First-principles data

crystal  space group  system  method  result
monoclinic Na₂PmErTe₄  P2/m  -  r2SCAN+rVV10  a-axis hole mass mh,a 0.38 mₑ; effective hole mass parallel to b 0.40 mₑ; effective mass of holes along c* 2.2 mₑ
cubic YIn₃N₄  Pm-3m  using the ScIn₃N₄ cell parameters  PET-OMAD-S (machine-learned potential)  bulk modulus 221 GPa
orthorhombic ScGe₂  Cmcm  +3.6% strain along [001], no Poisson relaxation  LDA  wavenumber of the lowest-lying optical phonon at the Brillouin zone centre (negative if imaginary) 82.52 cm^-1
trigonal SrRuTeO₆  P312  -  HISS  highest spin moment of any atom 1.400 Bohr magnetons